Formula; Space group; System; Theory; Remark; Result
rhombohedral Mg4 Se3 Te1; No. 160; hole trapped by its own lattice distortion; r2SCAN+rVV10; no self-trapped carrier was found; self-trapping energy EST 0.00 eV
monoclinic Bi2 O6 Te1; No. 14; hole trapped by its own lattice distortion; DFT-r2SCAN; -; "self-trapping energy EST 0.76 eV; energy level above the valence band maximum 1.99 eV; distortion energy E_dist 1.23 eV"
half-Heusler TiPtGe; F-43m; self-trapped hole; DFT-r2SCAN; no self-trapped carrier was found; self-trapping energy EST 0.00 eV
novgorodovaite (Ca2(C2O4)Cl2·2H2O); -; self-localized electron; DFT-r2SCAN; the carrier may be free; "self-trapping energy EST 1.14 eV; level position below the CBM 2.39 eV; distortion energy E_dist 1.25 eV"
Sr7GeN6; Pbcn; self-trapped hole; DFT-r2SCAN; -; "self-trapping energy EST 0.23 eV; energy level above the valence band maximum 0.64 eV; distortion energy E_dist 0.41 eV; hopping energy barrier E_hop 0.09 eV"
tetragonal Ge1 O4 Sn1; No. 109; hole trapped by its own lattice distortion; DFT-r2SCAN; -; "self-trapping energy EST 0.13 eV; energy level above the valence band maximum 1.04 eV; distortion energy E_dist 0.91 eV; hopping energy barrier E_hop 0.11 eV"
monoclinic As1 Sb1 Sn1 Zn1; No. 9; self-localized electron; r2SCAN+rVV10; no self-trapped carrier was found; self-trapping energy EST 0.00 eV
monoclinic C22H14; No. 4; self-localized electron; r2SCAN+rVV10; no self-trapped carrier was found; self-trapping energy EST 0.00 eV
orthorhombic Al1 La1 O3; No. 63; hole trapped by its own lattice distortion; DFT-r2SCAN; -; "self-trapping energy EST 0.72 eV; energy level above the valence band maximum 1.95 eV; distortion energy E_dist 1.23 eV; hopping energy barrier E_hop 0.30 eV"
lithiowodginite (LiTa3O8); -; hole trapped by its own lattice distortion; DFT-r2SCAN; -; "self-trapping energy EST 0.77 eV; energy level above the valence band maximum 2.17 eV; distortion energy E_dist 1.40 eV; hopping energy barrier E_hop 0.32 eV"
stannite Cu2HgSiTe4; No. 121; hole trapped by its own lattice distortion; r2SCAN+rVV10; no self-trapped carrier was found; self-trapping energy EST 0.00 eV
tetragonal O4 Sn3; No. 135; self-localized electron; DFT-r2SCAN; no self-trapped carrier was found; self-trapping energy EST 0.00 eV
foordite SnNb2O6; -; self-localized electron; DFT-r2SCAN; -; "self-trapping energy EST 0.18 eV; level position below the CBM 0.91 eV; distortion energy E_dist 0.73 eV"
tetragonal As4 Be1 Mg1 Sn2; No. 82; hole trapped by its own lattice distortion; r2SCAN+rVV10; no self-trapped carrier was found; self-trapping energy EST 0.00 eV
KBaYSi2O7; P21/c; self-trapped hole; DFT-r2SCAN; -; "self-trapping energy EST 0.70 eV; energy level above the valence band maximum 2.10 eV; distortion energy E_dist 1.40 eV; hopping energy barrier E_hop 0.33 eV"
cubic Cd7 Te8 Zn1; No. 216; self-localized electron; r2SCAN+rVV10; no self-trapped carrier was found; self-trapping energy EST 0.00 eV